First-principles data

ErNi9In2 [P4/mbm] was studied in DFT (r2SCAN), where its net magnetic moment excluding 4f moments equals 0.00 μB per formula unit.

CsCdInF6 [Imma] was studied in DFT (r2SCAN), where its electron effective mass equals 0.53 m₀.

Mg9In2O12 [C2/m] was studied in r2SCAN (on a learned potential's structures, which DFT didn't relax again where its forces were small, with any size correction from that potential's own relaxations), where its diffusion barrier of interstitial copper along the most favourable path equals 1.00 eV.

SrAgPdSi2 [I-4m2, No. 119] was studied in DFT (PBEsol), where its lowest zone-center optical phonon frequency (negative if imaginary) equals 89.57 1/cm, its ρph(300 K) in the ab plane equals 19.55 μΩ·cm, its phonon-limited resistivity along the c axis at 300 K equals 10.97 μΩ·cm, its electron-phonon coupling strength λ equals 0.391 and its mean free path le of conduction electrons at 300 K equals 8.443 nm.

Al6GaP3As4 [R3m] was studied in PET-OMat-S (machine-learned potential), where its lowest zone-center optical phonon frequency (negative if imaginary) equals 42.26 1/cm.

Within r2SCAN+rVV10, Tl2AgU2Se6 [C2/m, No. 12] is found to have a density of states at the Fermi energy of 0.15 per eV per atom.

Electrons in ZrMo2O8 [C2/m, No. 12] was studied in HSE06+SOC, where its Seebeck coefficient S at T = 600 K and doping concentration 1e+18 cm⁻³ equals -640 μV K⁻¹, its Seebeck coefficient S at T = 600 K and doping concentration 1e+19 cm⁻³ equals -443 μV K⁻¹, its Seebeck coefficient S at T = 600 K and doping concentration 1e+20 cm⁻³ equals -255 μV K⁻¹ and its Seebeck coefficient S at T = 600 K and doping concentration 1e+21 cm⁻³ equals -114 μV K⁻¹.

K2SbCl3F2 [P212121, No. 19] was studied in DFT (r2SCAN), where its bulk modulus B0 equals 17 GPa.

Within r2SCAN with HSE06 band edges, P vacancy in BeSiAsP [Cc] is found to have a zero-phonon energy for electron capture at a centre of charge +1 of 0.87 eV, a Franck-Condon shift dFC for capture of an electron by a center of charge +1 of 0.24 eV, a mean energy of the phonons coupled to electron capture by a center of charge +1 of 37 meV, a lower limit on the Huang–Rhys factor for electron capture by a center of charge +1 of 6.6, a configuration-coordinate crossing-point barrier for electron capture by the +1 charge state of 0.41 eV and a PL peak position for radiative electron capture by the +1 charge state of 0.63 eV.

Ir5NiCu4 [P3m1, No. 156] was studied in optB86b-vdW (remark: doubtful: it includes the strain energy of another functional's geometry), where its ΔEf equals 0.12 eV atom⁻¹.

Within r2SCAN+SOC, Hf2Ge [I4/mcm] is found to have a mean atomic volume of 19.2 Å³/atom.

Within PET-MAD-S 1.6 (machine-learned potential), ZnV2O6 [C2, No. 5] ([010]–[001] shear strain: +1.8%) (remark: doubtful) is found to have a strain energy per atom of 0.532 meV per atom and a shear stress of 0.711 GPa.

Sc2CoAl4Si2 [I4/mmm, No. 139] was studied in DFT (r2SCAN), where its Co–Al nearest-neighbor distance equals 2.37 Å, its Al–Si nearest-neighbor distance equals 2.70 Å and its Sc–Si nearest-neighbor distance equals 2.74 Å.

Within DFT (r2SCAN), Ca3NiGa3Si2 [P-62m, No. 189] is found to have a principal EFG component Vzz at the Si site of -6.44 ×10²¹ V/m² and a Si-site field-gradient asymmetry parameter of 0.00.

YAgS2 [I41md, No. 109] was studied in DFT (r2SCAN), where its Ag–S nearest-neighbor distance equals 2.72 Å and its Y–S nearest-neighbor distance equals 2.72 Å.

aragonite-type SrCO3 was studied in r2SCAN with HSE06 band edges (remark: only lower bounds), where its p-type pinning level above the valence band edge equals 0.30 eV and its n-type Fermi-level limit below the conduction band edge equals 0.90 eV.